First-principles data

crystal & space group & theory & result \\
\hline
Zr$_2$Se$_3$S$_3$ & Pm, #6 & r2SCAN+rVV10 & formation enthalpy -1.31 eV/atom \\
WV$_2$Ru & Fm-3m, #225 & DFT-PBEsol & average volume per atom 13.6 Å³/atom \\